According to r²SCAN + spin-orbit coupling, electrons in the conduction band of Rb2SiF6 (Fm-3m, no. 225) has a Seebeck coefficient S at T = 900 K and doping concentration 1e+18 cm⁻³ of -557 μV K⁻¹, a Seebeck coefficient S at T = 900 K and doping concentration 1e+19 cm⁻³ of -360 μV K⁻¹ and a Seebeck coefficient S at T = 900 K and doping concentration 1e+20 cm⁻³ of -174 μV K⁻¹.
At the HSE06 + spin-orbit coupling level, holes in Ba2PdTiO6 (Fm-3m) shows a Seebeck coefficient S at T = 900 K and doping concentration 1e+18 cm⁻³ of 916 μV K⁻¹, a Seebeck coefficient S at T = 900 K and doping concentration 1e+19 cm⁻³ of 718 μV K⁻¹, a Seebeck coefficient S at T = 900 K and doping concentration 1e+20 cm⁻³ of 519 μV K⁻¹ and a Seebeck coefficient S at T = 900 K and doping concentration 1e+21 cm⁻³ of 322 μV K⁻¹.